First-principles data

Q: What does DFT-r2SCAN give for the (110) surface of Y4PtZn in F-43m?
A: The electron work function is 3.28 eV.

Q: What does DFT-r2SCAN give for Pb on an AlN(0001) substrate?
A: The interface energy per unit area is 2.00 J m⁻².

Q: What does DFT-r2SCAN give for trigonal KGd(SeO$_{4}$)$_{2}$ in P$\bar{3}$m1?
A: The conduction-band density-of-states effective mass is 0.42 m_e, the N$_{c}$ at 300 K is 6.8e+18 per cm³, the separation between the lowest conduction band and the next one of the same spin is 1.04 eV, the E$_{CBM}$(opposite spin) − E$_{CBM}$ is 0.16 eV, the hole eff. mass is 8.5 m_e and the valence-band density-of-states effective mass is 6.3 m_e.

Q: What does PBE0 give for a chromium atom occupying an aluminum lattice site (next to 3 C) in rhombohedral Al$_{6}$C$_{3}$N$_{2}$ in R$\bar{3}$m (1 in 18) (remark: doubtful: the moment doesn't fit the electron count, so bands are partly filled on this k-mesh)?
A: The net spin magnetic moment per cell is 1.667 Bohr magnetons and the highest spin magnetic moment among all atomic sites is 1.976 Bohr magnetons.

Q: What does DFT-PBEsol give for monoclinic In$_{2}$Al$_{3}$GaAs$_{4}$P$_{2}$ in Cm?
A: The average volume per atom is 23.6 Å³ per atom.

Task: estimate the r2SCAN+rVV10 with HSE06 band edges result for antisite titanium on the lithium sublattice in cubic Li$_{3}$TlTiS$_{4}$ in P$\bar{4}$3m.
Answer: no. of unpaired e⁻ (charge +3) 0.00, no. of unpaired e⁻ (charge +2) 1, no. of unpaired e⁻ (charge +1) 2 and no. of unpaired e⁻ (charge -1) 0.00

Task: estimate the DFT-HSE06 result for PbNiUO6 in P312.
Answer: size of the largest magnetic moment inside any nickel atomic sphere 1.69 Bohr magnetons

Task: estimate the DFT-HSE06 result for an oxygen atom occupying a phosphorus lattice site in monoclinic Ag$_{3}$P$_{11}$ in Cm (site 2a at 0.81 0 0.04).
Answer: (-/+) thermodynamic transition level above the valence band edge 0.89 eV and (-/+) thermodynamic transition level below the conduction band edge 0.56 eV

Q: What does DFT-HSE06 give for monoclinic Cd$_{2}$Sn$_{2}$Sb$_{3}$As in C2 (temperature: 300) (remark: without scattering by electrons)?
A: The κ$_{ph}$ at 300 K along the most thermally conductive direction, from the BTE at the HSE06 level is 5.67 W/mK, the isotopically pure mean κ$_{L}$ at 300 K (HSE06, BTE) is 5.47 W/mK, the HSE06 lattice thermal conductivity in the a direction at 300 K from the phonon BTE is 5.58 W/mK, the κ$_{lat}$ along the b axis at 300 K from the phonon Boltzmann equation in HSE06 is 5.39 W/mK and the c-axis κ$_{l}$ at T = 300 K obtained by solving the BTE at the HSE06 level is 5.23 W/mK.

Q: What does AM05 give for tetragonal MnFe$_{2}$Pt$_{2}$Ni$_{5}$ in P4mm (-3.6% uniaxial strain along [001])?
A: The average DOS within approximately ±0.2 eV of the Fermi level is 1.314 states/eV per atom, the spin polarization ratio near the Fermi energy is -36.80 % and the highest spin magnetic moment among all atomic sites is 3.250 Bohr magnetons.

Task: estimate the DFT-r2SCAN result for the tetragonal V$_{2}$Pd (100) surface in P4/nmm (4.4 Å film).
Answer: surface energy σ 2.37 J m⁻²

Task: estimate the r2SCAN+rVV10 result for LaYAg2Sb4 in P4mm.
Answer: elastic shear modulus 35.8 GPa, Young's modulus (Y) 92.0 GPa, Poisson's ratio (μ) 0.29, theoretical density 7.63 g/cm^3, hydrostatic bulk modulus 69.8 GPa and A$_{U}$ 0.39